DFT results

Q: What does rVV10 give for half-Heusler GdPdBi?
A: The unit cell volume (12 atoms) is 318.6 Å³.

Task: estimate the r2SCAN+D3(BJ) result for orthorhombic SiP2 (Pnma).
Answer: unit cell volume 487.3 Å³ and number of atoms in the cell 24

Task: estimate the r²SCAN result for the titanium tantalum oxide TiTa2O6 (P4_2/mnm).
Answer: unit cell volume 208.4 Å³ and number of atoms in the cell 18

Task: estimate the GGA-PBEsol result for t-ZrO2 (remark: doubtful).
Answer: unit cell volume (6 atoms) 66.52 Å³ and volume per atom 11.09 Å³

Task: estimate the PET-MAD-S 1.6 (machine-learned potential) result for chalcopyrite CdGeP2 (I-42d).
Answer: unit cell volume 360.0 Å³ and number of formula units Z 4

Q: What does rev-vdW-DF2 give for InS (P63/mmc)?
A: The unit cell volume (Z = 4) is 214.1 Å³.

Q: What does PET-OMat-S (machine-learned potential) give for Rh3Ni2Cu intermetallic (P3m1)?
A: The unit cell volume (6 atoms) is 77.20 Å³.

Q: What does PET-OMat-S (machine-learned potential) give for In3SiCN3 (Pm)?
A: The unit cell volume (8 atoms) is 114.5 Å³ and the volume per atom is 14.31 Å³.